{"compound": "monoclinic ordered GeSe0.5S0.5", "space_group": "No. 11", "method": "HSE06 + spin-orbit coupling", "intrinsic conductivity normalised by the scattering time τ along the axis of highest σ at 900 K [×10¹⁸ per Ω m s]": 0.0021, "second-largest principal value of intrinsic σ/τ at 900 K [×10¹⁸ per Ω m s]": 0.0014, "electrical conductivity divided by relaxation time (undoped, third-best conducting axis, 900 K) [×10¹⁸ per Ω m s]": 0.0012}
{"compound": "MnAlSi", "space_group": "Pnma", "method": "r²SCAN + spin-orbit coupling", "remark": "The undoped crystal's own electrons and holes change the coefficient by 10 μV/K or more up to 10¹⁸ per cm³ at 600 K and up to 10¹⁹ at 900 K, and the second set's often at heavier doping and lower temperature too. Those values, of which some even have their sign reversed, hang on the gap, and on giving electrons and holes the same relaxation time", "intrinsic electrical conductivity divided by the relaxation time at 600 K [×10¹⁸ per Ω m s]": 0.0064, "intrinsic electrical conductivity divided by the relaxation time at 900 K [×10¹⁸ per Ω m s]": 0.16}
{"compound": "Cd2Sn2As3P", "space_group": "C2", "method": "r²SCAN + spin-orbit coupling", "remark": "The undoped crystal's own electrons and holes change the coefficient by 10 μV/K or more up to 10¹⁸ per cm³ at 300 K, up to 10¹⁹ at 600 K and up to 10¹⁹ at 900 K, and the second set's often at heavier doping and lower temperature too. Those values, of which some even have their sign reversed, hang on the gap, and on giving electrons and holes the same relaxation time. r2SCAN usually makes a gap too narrow. HSE06 gives these bands a gap of 0.50 eV", "intrinsic electrical conductivity divided by the relaxation time at 300 K [×10¹⁸ per Ω m s]": 0.037, "intrinsic electrical conductivity divided by the relaxation time at 600 K [×10¹⁸ per Ω m s]": 0.41, "intrinsic electrical conductivity divided by the relaxation time at 900 K [×10¹⁸ per Ω m s]": 1.1}
{"compound": "tetragonal InS", "space_group": "No. 139", "method": "r²SCAN + spin-orbit coupling", "remark": "The undoped crystal's own electrons and holes change the coefficient by 10 μV/K or more up to 10¹⁹ per cm³ at 600 K and up to 10²⁰ at 900 K, and the second set's often at heavier doping and lower temperature too. Those values, of which some even have their sign reversed, hang on the gap, and on giving electrons and holes the same relaxation time. r2SCAN usually makes a gap too narrow. HSE06 gives these bands a gap of 0.63 eV", "a-axis electrical conductivity per relaxation time σ/τ of the undoped material at 300 K [×10¹⁸ per Ω m s]": 0.0074, "a-axis electrical conductivity per relaxation time σ/τ of the undoped material at 600 K [×10¹⁸ per Ω m s]": 0.38, "a-axis electrical conductivity per relaxation time σ/τ of the undoped material at 900 K [×10¹⁸ per Ω m s]": 1.8, "relaxation-time-normalized electrical conductivity of the undoped crystal parallel to the c axis at 300 K [×10¹⁸ per Ω m s]": 0.012, "relaxation-time-normalized electrical conductivity of the undoped crystal parallel to the c axis at 600 K [×10¹⁸ per Ω m s]": 0.61, "relaxation-time-normalized electrical conductivity of the undoped crystal parallel to the c axis at 900 K [×10¹⁸ per Ω m s]": 2.9}